- GeO2, Cl migration by the interstitial mechanism, α-quartz, charge +1: RPA+ on HSE06's orbitals (remark: this method missed its lab check) energy barrier to migration along [0 0 1] 0.90 eV
- Cd1 N4 Sn2 Zn1 [I-4, tetragonal]: r2SCAN+rVV10 cell volume per atom 14.4 A^3/atom
- Pr2MoO6 [I41/acd]: r2SCAN shifted to the HSE06 gap n(0) 2.09, optical dielectric constant 4.38, index of refraction n for 589 nm light 2.15, long-wavelength birefringence 0.062, birefringence at 589 nm 0.071, Abbe number 27
- Y6ZnIn5 [Cmmm]: DFT (r2SCAN) EFG tensor eigenvalue V_zz for Zn 0.20 ×10²¹ V/m², (V_xx − V_yy)/V_zz at the Zn site 0.92, Zn NQCC (absolute value) 0.596 MHz, position of the highest-frequency peak in the zinc NQR spectrum 0.160 MHz
- B6 Os1 Tb2 [Pbam, orthorhombic]: DFT (r2SCAN) reflectance at 450 nm 44 %, reflectance at 550 nm 44 %, reflectance at 633 nm 44 %, reflectance at 650 nm 44 %
- Cs3 F7 Y1 [Cm, monoclinic]: DFT (r2SCAN) J_s 0.047 T
- Bi2 Cr1 K3 Se6 [C2/m, monoclinic]: r2SCAN+rVV10 effective mass of electrons 2.70 m0
- Co1 Fe1 Ge2 O6 [C2/c, monoclinic]: r2SCAN+U frequency of the highest phonon mode 866 cm-1, highest longitudinal-optic mode frequency at the Brillouin zone centre 849 cm-1, first moment of the normalized phonon density of states 381 cm-1, Debye temp. (from avg. phonon frequency) 731 K, widest phononic band gap 97 cm-1, zero-point energy (ZPE) 70.9 meV atom⁻¹
- Ge1 Si1 Te2 Y4 [Imma, orthorhombic], Imma ordered phase, 46% dissimilar pairs: DFT (r2SCAN) cell volume per atom 27.7 A^3/atom
- Bi2 Se1 Te2 [P21/m, monoclinic]: r2SCAN+rVV10 electron density-of-states effective mass 1.0 m0, effective density of states at the conduction band edge at 300 K 2.7e+19 per cm³, ΔE to next CB 0.00 eV, valence-band hole effective mass 0.69 m0, m_h* (DOS) 2.3 m0, VB effective density of states at 300 K 8.5e+19 per cm³
- C16H16BrF3O2 [P21, monoclinic]: r2SCAN+rVV10 effective mass of electrons 15.00 m0
- Mg2 Na1 P2 Rb1 [P4mm, tetragonal]: r2SCAN+rVV10 formation energy relative to the convex hull 36 meV atom⁻¹, crystal binding energy relative to isolated atoms 2.86 eV atom⁻¹, ρ_calc 2.46 g cm⁻³